Q: What does DFT-r2SCAN give for Hf3As [C2/c]?
A: The reflectance at a wavelength of 450 nm is 48 %, the reflectance at a wavelength of 550 nm is 50 %, the reflectance at a wavelength of 633 nm is 52 % and the reflectance at a wavelength of 650 nm is 53 %.

Task: estimate the DFT-r2SCAN result for Zr5Si4 [P63/mcm].
Answer: reflectance at a wavelength of 450 nm 47 %, reflectance at a wavelength of 550 nm 52 %, reflectance at a wavelength of 633 nm 51 % and reflectance at a wavelength of 650 nm 51 %

Q: What does DFT-r2SCAN give for NiRh2S4 [Imma]?
A: The reflectance at a wavelength of 450 nm is 44 %, the reflectance at a wavelength of 550 nm is 46 %, the reflectance at a wavelength of 633 nm is 47 % and the reflectance at a wavelength of 650 nm is 47 %.

Q: What does DFT-r2SCAN give for TiAgB [P-3m1]?
A: The reflectance at a wavelength of 450 nm is 36 %, the reflectance at a wavelength of 550 nm is 46 %, the reflectance at a wavelength of 633 nm is 57 % and the reflectance at a wavelength of 650 nm is 60 %.

Q: What does DFT-r2SCAN give for Nb2Ru3Ga [Cmmm]?
A: The reflectance at a wavelength of 450 nm is 60 %, the reflectance at a wavelength of 550 nm is 58 %, the reflectance at a wavelength of 633 nm is 53 % and the reflectance at a wavelength of 650 nm is 53 %.

Task: estimate the DFT-r2SCAN result for Sr5In5Si [P-6m2].
Answer: reflectance at a wavelength of 450 nm 54 %, reflectance at a wavelength of 550 nm 58 %, reflectance at a wavelength of 633 nm 58 % and reflectance at a wavelength of 650 nm 57 %

Task: estimate the DFT-r2SCAN result for cubic perovskite barium ruthenate.
Answer: reflectance at a wavelength of 450 nm 24 %, reflectance at a wavelength of 550 nm 14 %, reflectance at a wavelength of 633 nm 9 % and reflectance at a wavelength of 650 nm 8 %

Task: estimate the DFT-r2SCAN result for MgTiAuZn [F-43m].
Answer: reflectance at a wavelength of 450 nm 44 %, reflectance at a wavelength of 550 nm 45 %, reflectance at a wavelength of 633 nm 52 % and reflectance at a wavelength of 650 nm 52 %